Calculated properties

Mg₂OS (Pmmn); r²SCAN; mean static permittivity 14.3; mean polar phonon 57 meV; mean phonon 39 meV